First-principles data

YScZr₂P₄ (space group P2/m) by r²SCAN => shear modulus 75.8 GPa, E-modulus 187 GPa, Poisson ratio (ν) 0.23, volumetric mass density 4.68 g/cm3, bulk modulus of elasticity 117 GPa, universal elastic anisotropy index 0.73
Zr₅Pb₃B (space group P6₃/mcm) by r²SCAN => shear modulus 72 GPa, E-modulus 175 GPa
MgMnO(PO4) (space group Cc) by r2SCAN+U => shear modulus 51.6 GPa, E-modulus 135 GPa, Poisson ratio (ν) 0.31, volumetric mass density 3.62 g/cm3, bulk modulus of elasticity 116 GPa, universal elastic anisotropy index 0.92
BaIrCuGa (space group R3m) by r²SCAN => shear modulus 23.4 GPa, E-modulus 63.4 GPa, Poisson ratio (ν) 0.35, volumetric mass density 8.39 g/cm3, bulk modulus of elasticity 68.9 GPa, universal elastic anisotropy index 2.3